formula & space group & method & result \\
\hline
Pt$_{2}$Ta & Cmcm & r²SCAN & Δ$_{SC}$ 0.034 meV; superconducting London penetration depth 54 nm; superconducting coherence length 2500 nm; renormalized Sommerfeld coefficient γ$_{0}$(1 + λ$_{ep}$) 3.5 mJ/(K² mol of formula units); spin-summed Fermi-level DOS 0.35 per eV per atom; ħω_p 4.4 eV \\
AgNiLa & Cmcm & r²SCAN & Δ$_{SC}$ 0.14 meV; superconducting London penetration depth 62 nm; superconducting coherence length 420 nm; renormalized Sommerfeld coefficient γ$_{0}$(1 + λ$_{ep}$) 7.9 mJ/(K² mol of formula units); spin-summed Fermi-level DOS 0.73 per eV per atom; ħω_p 3.9 eV \\
In$_{3}$Pt$_{2}$NiLa$_{3}$ & P-62m & PBEsol+SOC & Δ$_{SC}$ 0.28 meV; relative variation of the superconducting energy gap Δ 15 %; superconducting London penetration depth 83 nm; superconducting coherence length 130 nm; renormalized Sommerfeld coefficient γ$_{0}$(1 + λ$_{ep}$) 32 mJ/(K² mol of formula units); spin-summed Fermi-level DOS 0.94 per eV per atom \\
TaTiC$_{2}$ & R-3m & PBEsol+SOC & Δ$_{SC}$ 0.32 meV; relative variation of the superconducting energy gap Δ 36 %; superconducting London penetration depth 39 nm; superconducting coherence length 320 nm; renormalized Sommerfeld coefficient γ$_{0}$(1 + λ$_{ep}$) 4.1 mJ/(K² mol of formula units); spin-summed Fermi-level DOS 0.30 per eV per atom \\
Ru$_{3}$Ta & I4/mmm & PBEsol+SOC & Δ$_{SC}$ 0.69 meV; relative variation of the superconducting energy gap Δ 54 %; superconducting London penetration depth 43 nm; superconducting coherence length 79 nm; renormalized Sommerfeld coefficient γ$_{0}$(1 + λ$_{ep}$) 16 mJ/(K² mol of formula units); spin-summed Fermi-level DOS 1.00 per eV per atom \\
Hf2Ga & I4/mcm & PBEsol+SOC & Δ$_{SC}$ 0.14 meV; relative variation of the superconducting energy gap Δ 53 %; superconducting London penetration depth 59 nm; superconducting coherence length 380 nm; renormalized Sommerfeld coefficient γ$_{0}$(1 + λ$_{ep}$) 9.0 mJ/(K² mol of formula units); spin-summed Fermi-level DOS 0.85 per eV per atom \\
Ru$_{2}$Y$_{3}$Ge$_{3}$ & Cmcm & r²SCAN & Δ$_{SC}$ 0.020 meV; superconducting London penetration depth 110 nm; superconducting coherence length 2300 nm; renormalized Sommerfeld coefficient γ$_{0}$(1 + λ$_{ep}$) 11 mJ/(K² mol of formula units); spin-summed Fermi-level DOS 0.41 per eV per atom; ħω_p 2.2 eV \\
SnNbS2 & P63/mmc & r²SCAN & Δ$_{SC}$ 0.18 meV; relative variation of the superconducting energy gap Δ 170 %; superconducting London penetration depth 57 nm; superconducting coherence length 570 nm; renormalized Sommerfeld coefficient γ$_{0}$(1 + λ$_{ep}$) 3.9 mJ/(K² mol of formula units); spin-summed Fermi-level DOS 0.27 per eV per atom \\